formula & space group & theory & remark & result \\
\hline
RhIrS$_3$ & R$\bar{3}$, no. 148 & r2SCAN & - & magnetic moment 0.00 μB/formula unit \\
Sr$_3$UO$_6$ & P2$_1$/c, no. 14 & r2SCAN & - & total spin moment per formula unit 0.00 μB \\
NaYbMo$_2$O$_8$ & I$\bar{4}$, no. 82 & r2SCAN & - & magnetic moment 1.00 μB per formula unit \\
UNiSb$_2$ & P4/nmm, no. 129 & r²SCAN+rVV10 & - & magnetic moment 0.00 μB/formula unit \\
Bi$_2$CdTa$_2$O$_9$ & I4/mmm, no. 139 & r2SCAN & - & magnetic moment 0.00 μB/formula unit \\
Hf2TlC & P63/mmc & r2SCAN & - & net moment 0.00 μB/formula unit \\
Cu$_2$GaAlS$_4$ & I$\bar{4}$, no. 82 & r²SCAN+rVV10 & - & magnetic moment 0.00 μB/formula unit \\
LaCo$_2$P$_2$ & P4/nmm, no. 129 & r²SCAN+rVV10 & - & net magnetic moment 0.85 μB/formula unit \\
Zr$_2$N$_2$Po & P6$_3$/mmc, no. 194 & HSE06 & - & net moment 0.00 μB/formula unit \\
Ti$_2$SnO$_6$ & Pnnm, no. 58 & r2SCAN & - & magnetic moment per formula unit 0.00 μB \\
LaCu$_2$O$_4$ & Ima2, no. 46 & r²SCAN+U & - & total magnetic moment 0.00 μB per formula unit \\
Mg$_7$O$_6$(OH)$_2$ & P$\bar{3}$m1, no. 164 & r2SCAN & - & total spin moment per formula unit 0.00 μB \\
LiNi$_4$Cd & F$\bar{4}$3m, no. 216 & r2SCAN & - & total spin moment 1.70 μB/formula unit \\
perovskite KNiF$_3$ & - & r2SCAN & - & magnetic moment 0.00 μB per formula unit \\
TaZrTi2O8 & P422 & LDA & another spin order may be lower & net magnetic moment 0.99 μB/formula unit \\
SrFe$_2$Al$_9$ & P6/mmm, no. 191 & r2SCAN & - & total spin moment per formula unit 0.00 μB \\
CaPbTi$_2$O$_6$ & I4mm, no. 107 & r2SCAN & - & magnetic moment per formula unit 0.00 μB \\
NbS4 & C2/m & HSEsol & - & net magnetic moment 0.00 μB/formula unit \\
NiRhF$_6$ & P$\bar{3}$1c, no. 163 & PBEsol & another spin order may be lower & M$_{tot}$ per f.u. 2.97 Bohr magnetons \\
BaCa$_2$Mg$_3$Si$_3$ & P4/nmm, no. 129 & PBE & - & total spin moment 0.00 μB/formula unit \\
Th$_2$OsS & Cmcm, no. 63 & r2SCAN & - & magnetic moment 0.00 μB per formula unit \\
La$_4$SiBi$_2$ & I$\bar{4}$2d, no. 122 & r²SCAN+rVV10 & - & magnetic moment 1.58 μB/formula unit \\
BiSb & R3m, no. 160 & r²SCAN+D4 & - & net magnetic moment 0.00 μB/formula unit \\
Ba$_2$NiOsO$_6$ & P$\bar{3}$m1, no. 164 & PBE+U & - & total magnetic moment 4.0 μB per formula unit \\
V4SiSe8 & F-43m & LDA & other calculations of this phase find no net moment & total spin moment per formula unit 1.74 μB \\
Gd$_2$Ni$_{14}$Sn$_3$ & R3m, no. 160 & PBE+U & another spin order may be lower & net moment per formula unit 13.95 μB \\
BaTiS$_3$ & C222$_1$, no. 20 & r2SCAN & - & net magnetic moment 0.00 μB/formula unit \\
BiNb$_2$O$_6$ & C2/c, no. 15 & r2SCAN & the magnetic order is undecided & total magnetic moment per formula unit 1.00 μB \\
Fe2TaNbO8 & Imm2 & r2SCAN & - & net magnetic moment 0.00 μB per formula unit \\
Ba$_4$Bi$_2$O & I4mm, no. 107 & r²SCAN+rVV10 & - & magnetic moment 0.00 μB per formula unit \\
HfTiTaMo & F-43m & r2SCAN & the magnetic order is undecided & magnetic moment 1.0 μB/formula unit \\
OsN4F3 & Cc & r2SCAN & the magnetic order is undecided & magnetic moment 0.00 μB/formula unit \\